According to DFT (r2SCAN), Ca3AuTl (space group I4mm, #107) has a unit-cell volume of 292.9 Å³, a number of formula units Z of 2 and a volume per atom of 29.29 Å³. According to DFT (PBEsol), RbBrF (space group I4/mmm) has a unit-cell volume (12 atoms) of 314.6 Å³. According to SCAN+rVV10, ZnS2 (space group Pa-3) has a unit-cell volume (Z = 4) of 207.1 Å³. According to r2SCAN+SOC, Sc3Au2Zn4 (space group C2/m, #12) has a unit-cell volume of 314.7 Å³ and a number of formula units Z of 2. According to DFT-LDA, Fe6ZnSi (space group P4/mmm) (remark: doubtful: it relaxed to a cell whose proportions differ from the given one's by over 8%) has a unit-cell volume (Z = 1) of 83.11 Å³. According to DFT (PBEsol), CaSnAs2O8 (space group C2/m, #12) has a unit-cell volume of 327.5 Å³ and a number of atoms in the cell of 24. According to DFT-LDA, K2ScInO4 (space group P2/m, #10) has a unit-cell volume of 107.7 Å³ and a number of atoms in the cell of 8. At the DFT (PBEsol) level, Hg6Te5Se (space group Pm, #6) shows a unit-cell volume (Z = 1) of 405.4 Å³. According to DFT (PBEsol), InGaAlSb3 (space group P3m1, #156) has a unit-cell volume of 184.4 Å³, a number of atoms in the cell of 6 and a volume per atom of 30.74 Å³. At the DFT-LDA level, GaCl2I (space group C2/m, #12) (remark: doubtful: it relaxed to a cell whose proportions differ from the given one's by over 8%) shows a unit-cell volume (Z = 4) of 488.9 Å³. According to DFT (PBEsol), ZrNi6P4 (space group P-6m2, #187) has a unit-cell volume (11 atoms) of 128.5 Å³ and a volume per atom of 11.68 Å³. At the PET-OMAD-S (machine-learned potential) level, Ni6MgAlC2 (space group P4/mmm) shows a unit-cell volume of 105.7 Å³ and a number of formula units Z of 1. According to DFT (PBEsol), Nb2O5 (niobium pentoxide) (space group Cmmm, #65) has a unit-cell volume (14 atoms) of 190.8 Å³ and a volume per atom of 13.63 Å³. According to r2SCAN+rVV10, Cs3CePm2S6 (space group C2/m, #12) has a unit-cell volume (Z = 2) of 737.8 Å³. According to DFT (r2SCAN), BaAlSiH (space group P3m1, #156) has a unit-cell volume of 84.88 Å³ and a number of atoms in the cell of 4. At the PET-OMAD-S (machine-learned potential) level, Ag3GeTe4 (space group Pmn21, #31) shows a unit-cell volume of 482.9 Å³ and a number of formula units Z of 2. At the DFT (r2SCAN) level, MoZnAl2 (space group I4/mmm, #139) shows a unit-cell volume of 117.0 Å³ and a number of atoms in the cell of 8. According to r2SCAN+rVV10, Cs2NaP7 (space group Cc, #9) has a unit-cell volume of 1258 Å³ and a number of atoms in the cell of 40. According to MACE-MPA-0 (machine-learned potential), TiGeO4 (space group P-421m, #113) has a unit-cell volume of 121.8 Å³ and a number of formula units Z of 2. At the DFT (r2SCAN) level, Ni2Pt5B4 (space group C2/m, #12) shows a unit-cell volume (Z = 2) of 254.8 Å³ and a volume per atom of 11.58 Å³. At the r2SCAN+rVV10 level, Ba4SI3 (space group R-3m, #166) shows a unit-cell volume (hexagonal axes, 24 atoms) of 932.9 Å³ and a volume per atom of 38.87 Å³. According to SevenNet-0 (machine-learned potential), K2AuCuO4 (space group Amm2, #38) has a unit-cell volume (Z = 2) of 309.7 Å³. According to DFT (r2SCAN), Gd2Co2Ru3Ga9 (space group I4/mmm, #139) has a unit-cell volume (Z = 2) of 500.8 Å³ and a volume per atom of 15.65 Å³. According to DFT (r2SCAN), Ba5SrAuScHf2Ti2O18 (space group Cm, #8) has a unit-cell volume (60 atoms) of 847.2 Å³.